First-principles data

NaLa2RbTe4 (P2/m)
functional: HSE06
formation energy: -1.64 eV/atom

TiHf$_{12}$N$_{7}$ (R-3)
functional: r2SCAN
mean Bader basin volume (Hf): 17.1 Å³
mean Bader basin volume (Ti): 8.4 Å³
mean Bader basin volume (N): 11.8 Å³

Ti$_{2}$Sm$_{2}$O$_{5}$S$_{2}$ (I4/mmm), $\mathrm{F_{O}}$ defect, site 8g at 0 0.5 0.1, in the growth that favours it most
functional: r²SCAN with HSE06 band edges
remark: further charges may be stable
formation energy with Fermi level in mid gap: -0.33 eV

NpTl$_{2}$CsCl$_{6}$ (P2$_{1}$/c)
functional: r²SCAN+U
site moments (Np): 3.71 μB

SbP5O15 (P21/m)
functional: r²SCAN+rVV10
formation energy: -2.01 eV/atom

BiTaTi$_{2}$ (P4/mmm)
functional: HSE06
calculated band gap: 0.00 eV

TaMoGa (I4mm)
functional: r2SCAN
colour CIELAB (L*): 77
colour CIELAB (a*): 1
colour CIELAB (b*): 0.00
colour CIELAB (C*): 1

Mg$_{6}$SeS$_{5}$ (C2/m)
functional: r2SCAN
band edge's slope at 300 K (conduction edge at a fixed lattice): -0.07 meV/K
band edge's zero point shift (conduction edge at a fixed lattice): -59 meV
band edge's shift at 300 K (conduction edge at a fixed lattice): -66 meV